Computed values

Nb3AlB4 (space group Pmmm) | r²SCAN | reflectance dip wavelength 570 nm | reflectance at the dip 50 %
ordered RuTe0.5Se1.5 (space group Pm, #6) | r2SCAN+rVV10 | tellurium electric field gradient (Vzz) -16.0 ×10²¹ V/m² | EFG asymmetry (Te) 0.02
ordered In0.5Al0.5N (space group R-3m, #166), at 5 GPa | HSE06 | calculated Eg 3.33 eV [experiment: In0.5Al0.5N (alloy, wurtzite, P63mc): optical gap 2.56 eV (film, sputtered on sapphire, degenerate n-type 10^20-10^21 cm-3, Burstein-Moss shifted)]
Pd8V2As (space group Immm, #71) | r²SCAN | average QTAIM charge of V 1.27 e | average QTAIM charge of Pd -0.35 e | average QTAIM charge of As 0.24 e
YCoC (space group P42/mmc) | PBEsol | density of electronic states g(E) within roughly 0.4 eV on either side of the Fermi level 0.694 states/eV per atom | spin polarization P close to the Fermi level -21.09 % | maximum site-projected spin moment 0.300 Bohr magnetons
amorphous selenium | r2SCAN+rVV10 (remark: a learned potential made the glass) | Born effective charge averaged over Se atoms 0.00 e
SnGaIn6 (space group P-1, #2) | r²SCAN | L* 94 | colour parameter a* 0.00 | yellowness (b*) -1 | metric chroma C*ab 1
Hf3CeO8 (space group P1, #1), conduction electrons | r2SCAN + spin-orbit coupling (remark: The electrons are so heavy that they may hop rather than move in bands, which the calculation assumes) | maximum power factor per unit relaxation time (PF/τ) at room temperature 0.82 ×10¹⁰ W/(m K² s) | maximum power factor per unit relaxation time (PF/τ) at 600 K 0.58 ×10¹⁰ W/(m K² s) | maximum power factor per unit relaxation time (PF/τ) at 900 K 0.48 ×10¹⁰ W/(m K² s)